Calculated properties

SrBi₃ (C2/m) by r2SCAN+rVV10 → average partial charge on strontium by Bader partitioning 1.38 e, average partial charge on bismuth by Bader partitioning -0.46 e
La₂CuScS₅ (Cmc2₁) by r²SCAN → bulk-to-shear modulus ratio 2.00, longitudinal sound velocity 5.37 km/s, sound velocity v_T (shear mode) 2.94 km/s, Debye-averaged speed of sound 3.28 km/s, Debye temperature T_D 353 K, minimum lattice thermal conductivity 0.82 W m-1 K-1
SnPtS3Se (C2/m), Al substituting for Pt, 1 in 8 by PET-MAD-S 1.6 (machine-learned potential) → substitution energy -1.33 eV
Cs₄Rb₂BiAs (P6̄m2) by r2SCAN+rVV10 shifted to the HSE06 gap → static index of refraction (electronic only) 2.72, ion-clamped dielectric constant 7.40, real refractive index (589 nm) 1.93, birefringence Δn at long wavelengths 0.105, birefringence at 589 nm 0.646, absorption threshold for vertical transitions at α = 1 μm⁻¹ 0.75 eV
baddeleyite-type HfO₂, complex formed by S substituting for O and the H interstitial by r²SCAN (remark: S_O–H_i(+7) is lower with its parts further apart; S_O–H_i(+7) may not be converged; the host may rearrange around S_O(+6); S_O(+6) may not be converged; a level of S_O–H_i may be missing) → pairing energy for S_{O}•••••• + Hᵢ• → (S_{O}-Hᵢ)••••••• (energy cost of separating the pair) -0.83 eV
SrAg3F12 (R-3c) by r²SCAN → relative change in magnetic moment per unit volumetric strain, (dM/M)/(dV/V) 0.06, bulk modulus B 24.4 GPa
Y2Cr3O12 (Fddd) by HSE → calculated smallest direct gap 3.35 eV, calculated band gap with SOC 3.35 eV
Ba₅Sb₄(001) surface (Cmce), terminated by 2 Ba over Sb by r2SCAN+rVV10 → mean tensile surface stress (τ_11 + τ_22)/2 0.0 N/m
Cs₂YHg₃F₁₂ (R3̄m) by r²SCAN → T_lum (film thickness 10 nm) 96 %, width of the hyperbolic region 0.38 eV, average interband ε₂ between 800 and 2500 nm 1.2
La₃OsO₇ (Cmcm) by r²SCAN → number of 2p electrons per oxygen atom in filled states 4.8, normalized first moment of the occupied O 2p projected density of states about the VBM -3.00 eV
Zr₃Ir₂Cu (Cmmm) by r²SCAN → R(450 nm) 33 %, R(550 nm) 46 %, R(633 nm) 59 %, R(650 nm) 60 %
SrPd₂Zn₅ (Immm) by r²SCAN → R(450 nm) 71 %, R(550 nm) 82 %, R(633 nm) 83 %, R(650 nm) 83 %